{"compound": "SrBi2O6", "space_group": "P-31m, #162", "system": "uniaxially strained by +3% along [11-20]", "method": "r2SCAN", "remark": "doubtful: two programs disagree under PBEsol", "optical constant k at λ = 589 nm": 0.113}